DFT results

With PBE, we obtain for cubic Nb1 V1 (Pm-3m) a conventional cell volume (Z = 1) of 31.68 Å³ and a volume per atom of 15.84 Å³.
With r2SCAN, we obtain for EuAgSb (P63/mmc) a conventional cell volume of 162.6 Å³ and a number of formula units Z of 2.
Calculations on rhombohedral C1 Ge3 Si3 Zr1 (R3m) with r2SCAN yield a conventional cell volume (hexagonal axes) of 450.6 Å³ and a number of atoms in the cell of 24.
With r²SCAN+rVV10, we obtain for orthorhombic Gd3 Se2 Si1 (Immm) a conventional cell volume of 298.8 Å³ and a number of formula units Z of 2.